- RuSiSe [No. 31]: HSE06 with spin-orbit coupling where it matters, averaged at 300 K, over all directions mean hole mass in HSE06 0.45 mₑ